HfGe (space group Fm$\bar{3}$m, #225) by r²SCAN => absorption cross section per unit volume of a small sphere in water from 400 to 700 nm 13 μm²/μm³, absorption cross section per unit volume of a small sphere in water from 700 to 1350 nm 5.4 μm²/μm³
Ti2AuGa (space group P4/mmm) by r²SCAN => absorption cross section per unit volume of a small sphere in water from 400 to 700 nm 16 μm²/μm³, absorption cross section per unit volume of a small sphere in water from 700 to 1350 nm 5.9 μm²/μm³
Zr9O2N4 (space group P-3c1) by r²SCAN => absorption cross section per unit volume of a small sphere in water from 400 to 700 nm 17 μm²/μm³, absorption cross section per unit volume of a small sphere in water from 700 to 1350 nm 5.8 μm²/μm³
ScHf$_{2}$ (space group C2/c, #15) by r²SCAN => absorption cross section per unit volume of a small sphere in water from 400 to 700 nm 13 μm²/μm³, absorption cross section per unit volume of a small sphere in water from 700 to 1350 nm 5.5 μm²/μm³